Computed values

- FePb2TaS6 (space group Fm-3m): DFT-r2SCAN (remark: another spin order may be lower) M_tot 5.02 μB per formula unit
- hexagonal iron monogermanide: DFT (LDA) (remark: other calculations of this phase find no net moment) magnetic moment 1.26 μB per formula unit
- EuCs₂O₂ (space group P-1): DFT-r2SCAN (remark: the magnetic order is undecided) net moment 6.44 μB/formula unit
- Cu₄Ni₅CoLa₂ (space group Cmmm): WC (remark: another spin order may be lower) total magnetic moment per formula unit 1.72 Bohr magnetons